DFT results

formula; space group; method; result
trigonal Sn₃Ag₂Au₃Pd₄; P3̄m1; PBEsol; cell volume V (Z = 1) 205.8 Å³
orthorhombic V₂Nb₃B₆; Cmmm; r²SCAN; "unit cell volume 219.8 Å³; number of formula units Z 2; volume per atom 9.990 Å³"
monoclinic CdSr₂O₂Br₂; C2/m; LDA; cell volume V (Z = 2) 304.2 Å³
monoclinic HgGeSe; P2₁/m; r²SCAN+rVV10; unit cell volume (6 atoms) 145.9 Å³
tetragonal Li₂Be₂PBi; P4mm; r²SCAN; "unit cell volume 96.37 Å³; number of formula units Z 1"
cubic ZrBaO₃; Pm3̄m; r²SCAN; "unit cell volume 74.41 Å³; number of formula units Z 1; volume per atom 14.88 Å³"
ZrSSe; Imma; PBE; "unit cell volume 607.9 Å³; number of formula units Z 8"
tetragonal AgRuHfY; P4mm; HSE06; "unit cell volume 80.70 Å³; number of formula units Z 1"
hexagonal CdS; P6₃/mmc; PBE; "unit-cell volume (4 atoms) 84.32 Å³; volume per atom 21.08 Å³"
cubic Hf₃As₄; I4̄3d; PET-OMAD-S (machine-learned potential); "conventional cell volume (Z = 4) 521.6 Å³; volume per atom 18.63 Å³"
VCr2Mn; Immm; r²SCAN; "unit cell volume 105.5 Å³; number of formula units Z 2; volume per atom 13.19 Å³"
orthorhombic NiPtRu₂; Cmmm; HSE03; "cell volume V 105.4 Å³; number of formula units Z 2; volume per atom 13.18 Å³"
SrCoSc2S6; Cm; r²SCAN; volume of the conventional unit cell (Z = 16) 3152 Å³
monoclinic YB₃O₆; C2; r²SCAN; "cell volume (20 atoms) 169.8 Å³; volume per atom 8.490 Å³"
In2NAs; P-4m2; LDA; unit cell volume (4 atoms) 83.27 Å³
GaAlN2; C2/m; PET-OMAD-S (machine-learned potential); volume of the unit cell (16 atoms) 167.2 Å³
monoclinic AgNi₄Co₃; P2/m; EAM (force field); "unit-cell volume (8 atoms) 95.37 Å³; volume per atom 11.92 Å³"
tetragonal Na₂MgSiSe₄; I4̄2m; mBEEF; conventional cell volume (Z = 2) 436.4 Å³
tetragonal Ga₂Hg₂Sr; P4/nmm; PBEsol; "unit cell volume 231.9 Å³; number of atoms in the cell 10"
Ti2PtNiGe2; R3m; LDA; "cell volume V (hexagonal axes, 18 atoms) 281.0 Å³; volume per atom 15.61 Å³"
monoclinic Ge₅Si₃C₂; Cm; PBE; "volume of the unit cell 348.9 Å³; number of formula units Z 2"
tetragonal Pt₄MnNb₅; P4/mmm; HISS; cell volume (10 atoms) 156.4 Å³
LuCd2; P6/mmm; r²SCAN; "unit cell volume 69.18 Å³; number of atoms in the cell 3"
Ti2Al; P63/mmc; PBEsol; unit cell volume (Z = 2) 96.41 Å³